Compound  Space group  Case  Method  Remark  top zone-centre optical mode [cm⁻¹]
Na₈SF₆  R3̄  on the lattice of Ag8SF6  r2SCAN  without LO-TO splitting  355
WMo₂S₅Te  P3m1  +1% biaxial strain in the (0001) plane, other dimensions held  r2SCAN+D3(BJ)  without LO-TO splitting  458
LiSbF₆  R3̄  -  r2SCAN  without LO-TO splitting  644
TaPt₂  I4/mmm  -  HSE06  without LO-TO splitting  183
double perovskite NaLa₂TaO₆  -  -  r2SCAN  without LO-TO splitting  737
AgBaIrH₆  F4̄3m  on the lattice of NaBaIrH6  PBEsol  without LO-TO splitting  1991
Ba₂AlNbO₆  Fm3̄m  +3% uniaxial strain along [111]  r2SCAN  without LO-TO splitting  741
WMoRuCo  Pmm2  -  PBEsol  without LO-TO splitting  244
Cs2Th(AsO4)2  I41/amd  -  r2SCAN  has imaginary modes; without LO-TO splitting  915
KCdCl₃  Pnma  -  r2SCAN+rVV10  without LO-TO splitting  262
Ba2AsH  P4/nmm  -  vdW-DF3-opt2  without LO-TO splitting  933
TiPt₂Al  P4/mmm  -  optB88-vdW  without LO-TO splitting  320